DFT results

compound, symmetry, functional, remark, result
CaCu5-type lanthanum pentanickel, -, LDA, -, total spin moment per formula unit 1.22 μB
Cu2ZnI6, P2, r2SCAN+rVV10, -, magnetic moment 0.00 μB/formula unit
CoAg3, Pmm2, PBEsol, another spin order may be lower, total spin moment 1.68 μB/formula unit
Ir3Ge7-type molybdenum antimonide, -, MS2, -, M_tot 0.00 μB per formula unit
VCo2Al, Fm-3m, LDA (VWN), -, M_tot per f.u. 1.83 Bohr magnetons
Cr3Al4In4, Cm, optB88-vdW, not the ground state, net moment 7.28 μB/formula unit
Sr2Sc6O3, I4/mmm, r2SCAN, -, net moment 0.00 μB/formula unit
Mn3FeRu2Ni3Ga3, Imm2, r2SCAN, another spin order may be lower, magnetic moment 12.38 μB/formula unit